First-principles data

At the r²SCAN level, β-CoGa shows an average on-site IFC (Co) of 145 N/m and an average on-site IFC (Ga) of 162 N/m.
At the r²SCAN level, Pb2UTeO8 (P2_1/c) shows an average on-site IFC (Pb) of 93 N/m, an average on-site IFC (U) of 674 N/m, an average on-site IFC (Te) of 656 N/m and an average on-site IFC (O) of 185 N/m.
At the r2SCAN+rVV10 level, PbVO3Cl (Pnma) shows an average on-site IFC (Pb) of 64 N/m, an average on-site IFC (V) of 620 N/m, an average on-site IFC (O) of 237 N/m and an average on-site IFC (Cl) of 63 N/m.
According to r2SCAN+U, Ni5SnO4(BO3)2 (Pnma) has an average on-site IFC (Ni) of 208 N/m, an average on-site IFC (Sn) of 447 N/m, an average on-site IFC (B) of 597 N/m and an average on-site IFC (O) of 287 N/m.
At the r²SCAN level, GdCo3B2 (gadolinium cobalt boride) (P6/mmm) shows an average on-site IFC (Gd) of 148 N/m, an average on-site IFC (Co) of 212 N/m and an average on-site IFC (B) of 167 N/m.
At the r²SCAN level, B19 WIr shows an average on-site IFC (W) of 243 N/m and an average on-site IFC (Ir) of 272 N/m.
According to r²SCAN, SrLa2ZrO6 (R3) has an average on-site IFC (Sr) of 147 N/m, an average on-site IFC (La) of 188 N/m, an average on-site IFC (Zr) of 340 N/m and an average on-site IFC (O) of 139 N/m.
At the r2SCAN+U+rVV10 level, FeBAs2O6 (C2/c) shows an average on-site IFC (Fe) of 247 N/m, an average on-site IFC (B) of 460 N/m, an average on-site IFC (As) of 369 N/m and an average on-site IFC (O) of 266 N/m.
According to r²SCAN, Na5NpO6 (sodium neptunium oxide) (C2/m) has an average on-site IFC (Na) of 66 N/m, an average on-site IFC (Np) of 835 N/m and an average on-site IFC (O) of 154 N/m.
According to r2SCAN+U, Ca2ZrWO6 (P21/c) has an average on-site IFC (Ca) of 114 N/m, an average on-site IFC (Zr) of 368 N/m, an average on-site IFC (W) of 466 N/m and an average on-site IFC (O) of 185 N/m.
According to r²SCAN, CaInF3 (R3m) has an average on-site IFC (Ca) of 144 N/m, an average on-site IFC (In) of 64 N/m and an average on-site IFC (F) of 68 N/m.